DFT results

Formula	Method	Remark	Lattice vibrational entropy at 300 K [k_B per atom]	E_ZPE [meV per atom]
amorphous Pd40Cu30P20Ni10	r2SCAN	a learned potential made the glass	4.22	31.6
amorphous Hf46Al44La5Si5 oxide	r2SCAN+rVV10	a learned potential made the glass	2.08	78.3
amorphous Si0.54La0.4B0.06O0.979N0.527	r2SCAN+rVV10	a learned potential made the glass	2.13	87.2
amorphous Si67P23Al10 oxide	r2SCAN+rVV10	a learned potential made the glass; the cells have voids	1.72	105
amorphous Si0.72Ba0.28O0.86N0.573	r2SCAN+rVV10	a learned potential made the glass	2.04	92.7
amorphous Si0.53Al0.47O1.24N0.35	r2SCAN+rVV10	a learned potential made the glass	1.55	100
amorphous 51HfO2-35TiO2-14ZrO2 (mol%)	r2SCAN+rVV10	a learned potential made the glass	2.29	70.5
amorphous 75SiO2-25ZrO2 (mol%)	r2SCAN+rVV10	a learned potential made the glass	1.88	95.4
amorphous 50SnO2-23.3ZnO-11.1Ga2O3-15.6ZrO2 (mol%)	r2SCAN+rVV10	a learned potential made the glass	2.41	67.2
amorphous 60.7In2O3-17.9Al2O3-10.7SiO2-10.7SnO2 (mol%)	r2SCAN+rVV10	a learned potential made the glass	2.39	69.5
amorphous Ge19Se49S32	r2SCAN+rVV10	a learned potential made the glass	4.52	33.5
amorphous 33.3In2O3-66.7SnO2 (mol%)	r2SCAN+rVV10	a learned potential made the glass	2.53	64.7
amorphous Y0.7Al0.11Zr0.1Hf0.09O1.324N0.181	r2SCAN+rVV10	a learned potential made the glass	2.48	63.7
amorphous Sb30Te38Se32	r2SCAN+rVV10	a learned potential made the glass	5.82	19.0
amorphous 63Al2O3-37Y2O3 (mol%)	r2SCAN+rVV10	a learned potential made the glass	1.97	79.3
amorphous 36.2In2O3-21.3Ga2O3-42.5ZnO (mol%)	r2SCAN+rVV10	a learned potential made the glass	2.65	62.2
amorphous Hf64Sc28Al8 oxynitride with 22% N	r2SCAN+rVV10	a learned potential made the glass	2.33	69.6
amorphous 53.3ZnO-30.4ZrO2-8.7Ga2O3-7.6SnO2 (mol%)	r2SCAN+rVV10	a learned potential made the glass	2.55	63.7
amorphous Sb59Si8Te28Se5	r2SCAN+rVV10	a learned potential made the glass	5.60	21.3
amorphous Si83Ba17 oxide	r2SCAN+rVV10	a learned potential made the glass	2.01	96.6
amorphous Si0.76B0.24O0.545N0.89	r2SCAN+rVV10	a learned potential made the glass	1.27	116
amorphous 97.4SiO2-2.6P2O5 (mol%)	r2SCAN+rVV10	a learned potential made the glass	1.68	105
amorphous Al0.55Si0.3La0.15O1.081N0.38	r2SCAN+rVV10	a learned potential made the glass	1.78	91.1
amorphous Si30Ge20Se31Te19	r2SCAN+rVV10	a learned potential made the glass	4.33	35.5
amorphous As43Se57	r2SCAN+rVV10	a learned potential made the glass	5.03	26.2
amorphous Ge31Sb23Se25Te21	r2SCAN+rVV10	a learned potential made the glass	5.32	22.4
amorphous As17Ge11Si10Se62	r2SCAN+rVV10	a learned potential made the glass	4.64	31.6
amorphous 75SiO2-25MgO (mol%)	r2SCAN+rVV10	a learned potential made the glass	1.74	98.5
amorphous Ge33Se53Te14	r2SCAN+rVV10	a learned potential made the glass	4.94	27.0
amorphous Al oxynitride with 43% N	r2SCAN+rVV10	a learned potential made the glass	1.47	93.2
amorphous 35.1Ta2O5-64.9GeO2 (mol%)	r2SCAN+rVV10	a learned potential made the glass	2.38	75.2
amorphous Si66Ca34 oxynitride with 26% N	r2SCAN+rVV10	a learned potential made the glass	1.84	93.2